Simulation summary

Compound; Symmetry; Case; Theory; Result; expt.
CaB₆O₁₀; #14; -; r²SCAN; "C_V at 50 K 27 J/(mol K); C_V at 100 K 75 J/(mol K); C_V at 200 K 153 J/(mol K); C_V at 298 K 216 J/(mol K); C_V at 600 K 332 J/(mol K); C_V at 1000 K 382 J/(mol K)"; -
zinc beryllium telluride ZnBeTe₂; #31; -; r2SCAN+rVV10; "vibrational entropy S_vib at T = 50 K 18.8 J/(mol K); vibrational entropy S_vib at T = 100 K 50.4 J/(mol K); vibrational entropy S_vib at T = 200 K 99.2 J/(mol K); vibrational entropy S_vib at T = 298 K 133.6 J/(mol K); vibrational entropy S_vib at T = 600 K 199.2 J/(mol K); vibrational entropy S_vib at T = 1000 K 249.2 J/(mol K)"; -
potassium copper niobium sulfide KCu₂NbS₄; #40; -; r²SCAN; "C_V at 50 K 63.2 J/(mol K); C_V at 100 K 115.2 J/(mol K); C_V at 200 K 164.0 J/(mol K); C_V at 298 K 180.8 J/(mol K); C_V at 600 K 194.4 J/(mol K); C_V at 1000 K 197.6 J/(mol K)"; -
cubic BaF₂; #225; -; r²SCAN; "C_V at 50 K 18.3 J/(mol K); C_V at 100 K 44.1 J/(mol K); C_V at 200 K 64.2 J/(mol K); C_V at 298 K 69.6 J/(mol K); C_V at 600 K 73.5 J/(mol K); C_V at 1000 K 74.4 J/(mol K)"; heat capacity = 71.1 J/(mol K) (300.7 K)
intermetallic La₃Ni₇Ag₂; #166; -; r²SCAN; "E_hull 80 meV per atom; E_coh 4.36 eV/atom; total DOS at the Fermi energy 0.60 per eV per atom; unenhanced Sommerfeld coefficient γ 16.9 mJ/(mol K²); ρ 8.78 g/cc"; -
titanium zinc gallium germanide Ti₃ZnGa₃Ge₂; #189; -; PBEsol+DMFT; electronic heat capacity coefficient 14.616 mJ/(mol K²); -
V₂Co₄PtGeSi₄; #107; at 7.5 GPa; PBEsol+DMFT; electronic heat capacity coefficient 48.37 mJ/(mol K²); -
calcium bismuth selenide Ca₂Bi₂Se₅; #164; -; r2SCAN+rVV10; "C_V at 50 K 94.5 J/(mol K); C_V at 100 K 169.2 J/(mol K); C_V at 200 K 207.9 J/(mol K); C_V at 298 K 216.9 J/(mol K); C_V at 600 K 222.3 J/(mol K); C_V at 1000 K 224.1 J/(mol K)"; -